r2SCAN gives tetragonal As2 Co2 Pr1 (I4/mmm) a crystallographic density Dx of 8.08 g/cm3, an energy relative to competing phases of 65 meV atom⁻¹ and a density of states at the Fermi energy of 0.42 per eV per atom. rVV10 gives triclinic Bi1 S2 (P1̄) (remark: without LO-TO splitting) a top zone-centre optical mode of 425 1/cm. r2SCAN+SOC predicts that anti-CdCl2-type Cs₂O has an a-axis electrical conductivity per relaxation time σ/τ of the undoped material at 900 K of 0.00054 ×10¹⁸ per Ω m s and a σc/τ (undoped, 900 K) of 0.00047 ×10¹⁸ per Ω m s. r2SCAN gives C49-TiSi2 on Si(110), with segregated Pt an interfacial energy γ of 0.69 J/m2.